Computed values

MnO3Si clinopyroxene; PBE+D3 (remark: D3 may have made this false); volume of the conventional unit cell (Z = 8): 464.4 Å³